Ag2CuInS4 (#82), temp. 300 K | DFT (r2SCAN) | heat-carrier mean free path (median): 64 nm | median group velocity v_g of the heat carriers: 1.8 km/s | median phonon lifetime (heat-carrying modes): 28 ps
C4H8N10O8 (#2), at a pressure of 1.5 GPa | HSE06+D3(BJ) | theoretical band gap E_g: 3.7 eV
Ba2Sn3O8 (#12) | r2SCAN+SOC | spin splitting of the valence band: 0.00 meV | VB spin-splitting coefficient α: 0.00 eV Å | conduction-band spin splitting: 0.00 meV | conduction-band spin-splitting constant α: 0.00 eV Å
CrB-type YGe, (010) slab, sites: 1 | RPA, on RPBE's structures | O adsorption energy (RPA): -1.81 eV
Y3Ag2Al7 (#166), Zr-for-Y substitution (ZrY) (20-fold site), 8.33% Zr substitution | MS-PBEl | DOS near E_F (about ±0.4 eV): 0.342 states/eV per atom
Ca2MnBr6, neutral Br vacancy defect (VBr) (next to 3 Ca) in a sheet, 27 atoms per supercell | DFT (PBEsol) (remark: doubtful) | electron affinity (EA): 3.6 eV
3R-CuFeO2, (01-12) slab, outermost layer O, subsurface CuFe | r2SCAN+U | tensile surface stress τ averaged over in-plane directions: 0.9 N/m
LaScAg2Sn2 (P3m1) | DFT (r2SCAN) | mean Bader atomic volume of lanthanum: 24.3 Å3 | mean Bader atomic volume of scandium: 13.0 Å3 | mean Bader atomic volume of silver: 24.1 Å3 | mean Bader atomic volume of tin: 29.8 Å3